First-principles data

[rigid-ion Morse (force field)] BaSrZr2O6 (R3m) (remark: doubtful): conventional cell volume (hexagonal axes, 30 atoms) = 437.5 Å³
[r²SCAN] LiPbP (P4_2/mmc): unit cell volume = 156.9 Å³, number of formula units Z = 2
[MACE-MPA-0+D3(BJ) (machine-learned potential)] wurtzite cadmium selenide (P6_3mc): cell volume V = 115.8 Å³, number of atoms in the cell = 4
[GGA-PBEsol] In3GaAlSb5 (R3m): cell volume V (hexagonal axes) = 968.3 Å³, number of atoms in the cell = 30
[GGA-PBEsol] Pb3SnBeTe5 (R3m): conventional cell volume (hexagonal axes) = 903.1 Å³, number of atoms in the cell = 30, volume per atom = 30.10 Å³
[r²SCAN] CdSn3S3Se (R3m): unit cell volume (hexagonal axes, 24 atoms) = 580.1 Å³
[r²SCAN+D3(BJ)] Hf2V3Pt (R-3m): conventional cell volume (hexagonal axes) = 288.2 Å³, number of formula units Z = 3
[r²SCAN] iron (Fe) (P6_3/mmc): volume of the unit cell (4 atoms) = 48.76 Å³
[r²SCAN+rVV10] Cu2PS5 (P1): cell volume = 161.0 Å³, number of formula units Z = 1
[DFT-LDA] ZnS (R3m): volume of the unit cell (hexagonal axes) = 445.4 Å³, number of atoms in the cell = 24, volume per atom = 18.56 Å³
[r²SCAN] Lu5ScIn2O (I4mm): conventional cell volume (Z = 2) = 407.5 Å³, volume per atom = 22.64 Å³
[GGA-PBEsol] TiSi2O6 (C222): cell volume V = 283.3 Å³, number of atoms in the cell = 18
[r²SCAN0] Ba11Sr4PdO16 (I4/mmm): cell volume V (64 atoms) = 1241 Å³
[GGA-PBEsol] SnGeTeSe (Cm): unit cell volume = 419.8 Å³, number of atoms in the cell = 16, volume per atom = 26.24 Å³
[r²SCANh] TlInO2 (R-3m): volume of the conventional unit cell (hexagonal axes, Z = 3) = 184.0 Å³
[GGA-PBEsol] B6NAs5 (Pmm2): volume of the unit cell = 146.8 Å³, number of atoms in the cell = 12
[r²SCAN] Cu5Hg2BeGe2Te10 (I-4): unit cell volume (Z = 4) = 2209 Å³, volume per atom = 27.61 Å³
[GGA-PBEsol] α′-CoFe: unit cell volume = 22.19 Å³, number of formula units Z = 1
[r²SCAN] B2 ScMg (Pm-3m): unit cell volume = 46.46 Å³, number of atoms in the cell = 2
[HSE] W3Co (Pm-3n): unit-cell volume = 118.6 Å³, number of atoms in the cell = 8
[GGA-PBE] silicon dioxide (SiO2) (I-4): cell volume V (24 atoms) = 397.8 Å³
[GGA-PBEsol] MoNi5 (Cmmm): volume of the conventional unit cell = 133.3 Å³, number of formula units Z = 2, volume per atom = 11.10 Å³
[GGA-PBEsol] PbSn (F-43m): unit cell volume (Z = 4) = 302.0 Å³, volume per atom = 37.75 Å³
[r²SCAN] BaSrCdHg3 (R3m): unit cell volume (hexagonal axes) = 521.3 Å³, number of atoms in the cell = 18
[HISS] Nb2CSb MAX phase (P6_3/mmc): volume of the unit cell = 124.2 Å³, number of atoms in the cell = 8, volume per atom = 15.52 Å³
[SevenNet-l3i5+D3(BJ) (machine-learned potential)] ordered Hf0.5Ti0.5Se2 (Pc): volume of the unit cell (12 atoms) = 252.2 Å³
[r²SCAN] WCrAl (Pnma): cell volume = 170.5 Å³, number of formula units Z = 4, volume per atom = 14.21 Å³
[PET-OMAD-S (machine-learned potential)] Sn3GeSi2 (Imm2): cell volume = 328.1 Å³, number of atoms in the cell = 12
[r²SCAN+rVV10] KCuHfS3 (Cmcm): unit cell volume (Z = 4) = 499.9 Å³
[SCAN] TaVN2 (Pmm2): unit cell volume = 38.66 Å³, number of atoms in the cell = 4
[r²SCAN] Sr2InBSe5 (Pmc21): unit cell volume = 503.1 Å³, number of atoms in the cell = 18
[r²SCAN] Nd2PdPtO5 (P41): volume of the unit cell (36 atoms) = 488.2 Å³